Simulation summary

Compound  Symmetry  Method  Result
As6 Ba3 Ce1 Th2  C2/m  r2SCAN+rVV10  Ba 5p PDOS per atom integrated over occupied states 6.0; normalized first moment of the occupied Ba 5p projected density of states about the VBM -12.73 eV; Ce 5d PDOS per atom integrated over occupied states 2.2; Ce 4f PDOS per atom integrated over occupied states 1.0; normalized first moment of the occupied Ce 4f projected density of states about the VBM -0.49 eV; Th 6d PDOS per atom integrated over occupied states 2.4
Ge3 Ti2 Zr3  P63/mcm  r2SCAN  Ge 4p PDOS per atom integrated over occupied states 3.1; barycentre of the filled part of the Ge 4p band referenced to the Fermi energy -2.98 eV
Fe1 O8 Pt3  P63mc  r2SCAN  Fe 3d PDOS per atom integrated over occupied states 5.8; barycentre of the filled part of the Fe 3d band referenced to the Fermi energy -4.46 eV; Pt 5d PDOS per atom integrated over occupied states 7.5; barycentre of the filled part of the Pt 5d band referenced to the Fermi energy -4.09 eV; O 2p PDOS per atom integrated over occupied states 4.8; barycentre of the filled part of the O 2p band referenced to the Fermi energy -4.04 eV
Br4 In1 Na1 Sr1  Imma  r2SCAN+rVV10  In 5s PDOS per atom integrated over occupied states 1.9; normalized first moment of the occupied In 5s projected density of states about the VBM -2.41 eV; In 5p PDOS per atom integrated over occupied states 0.9; Br 4p PDOS per atom integrated over occupied states 5.6; normalized first moment of the occupied Br 4p projected density of states about the VBM -2.44 eV
Ga2 Ni3  R-3m  r2SCAN  Ni 3d PDOS per atom integrated over occupied states 8.9; barycentre of the filled part of the Ni 3d band referenced to the Fermi energy -1.87 eV; Ga 4s PDOS per atom integrated over occupied states 1.1; barycentre of the filled part of the Ga 4s band referenced to the Fermi energy -7.54 eV; Ga 4p PDOS per atom integrated over occupied states 2.5; barycentre of the filled part of the Ga 4p band referenced to the Fermi energy -4.54 eV
Mg1 Ru2 Ta1  Fm-3m  r2SCAN  Ta 5d PDOS per atom integrated over occupied states 3.8; barycentre of the filled part of the Ta 5d band referenced to the Fermi energy -2.67 eV; Ru 4d PDOS per atom integrated over occupied states 7.6; barycentre of the filled part of the Ru 4d band referenced to the Fermi energy -2.14 eV
Ga2 Ge1 Pd8  Immm  r2SCAN  Pd 4d PDOS per atom integrated over occupied states 9.3; barycentre of the filled part of the Pd 4d band referenced to the Fermi energy -2.83 eV; Ga 4s PDOS per atom integrated over occupied states 1.2; barycentre of the filled part of the Ga 4s band referenced to the Fermi energy -7.05 eV; Ga 4p PDOS per atom integrated over occupied states 2.1; barycentre of the filled part of the Ga 4p band referenced to the Fermi energy -3.63 eV
GdRuSi  P4/nmm  r2SCAN  Gd 5d PDOS per atom integrated over occupied states 2.1; barycentre of the filled part of the Gd 5d band referenced to the Fermi energy -2.26 eV; Gd 4f PDOS per atom integrated over occupied states 7.0; barycentre of the filled part of the Gd 4f band referenced to the Fermi energy -5.32 eV; Ru 4d PDOS per atom integrated over occupied states 7.5; barycentre of the filled part of the Ru 4d band referenced to the Fermi energy -2.62 eV
Cr4 V1 W5  P4/mmm  r2SCAN  V 3d PDOS per atom integrated over occupied states 3.9; barycentre of the filled part of the V 3d band referenced to the Fermi energy -1.98 eV; W 5d PDOS per atom integrated over occupied states 4.9; barycentre of the filled part of the W 5d band referenced to the Fermi energy -2.97 eV; Cr 3d PDOS per atom integrated over occupied states 5.2; barycentre of the filled part of the Cr 3d band referenced to the Fermi energy -2.30 eV
La3Pd4Zn4  C2/m  r2SCAN  La 5d PDOS per atom integrated over occupied states 2.2; barycentre of the filled part of the La 5d band referenced to the Fermi energy -2.32 eV; La 4f PDOS per atom integrated over occupied states 0.2; barycentre of the filled part of the La 4f band referenced to the Fermi energy -1.94 eV; Pd 4d PDOS per atom integrated over occupied states 9.4; barycentre of the filled part of the Pd 4d band referenced to the Fermi energy -3.27 eV
As2 Ba1 Rh4  P42/mnm  r2SCAN  As 4p PDOS per atom integrated over occupied states 3.6; barycentre of the filled part of the As 4p band referenced to the Fermi energy -4.26 eV
Ac1 H4 Ir1  C2/c  r2SCAN  H 1s PDOS per atom integrated over occupied states 1.1; normalized first moment of the occupied H 1s projected density of states about the VBM -3.55 eV